DFT results

indium arsenide (100) on top of InGaAs2(001) [zincblende (100)], coincidence cell 4
functional: r2SCAN+rVV10 with HSE06 band edges
remark: not checked against measurements
VBO (film relative to the substrate): -0.08 eV
CBO (film relative to the substrate): -0.35 eV